When orthorhombic zirconium osmium silicide Zr$_6$Os$_7$Si$_5$ (Pmm2, no. 25) is calculated with DFT (PBE), the unit-cell volume is 295.7 Å³, the number of formula units Z is 1 and the volume per atom is 16.43 Å³.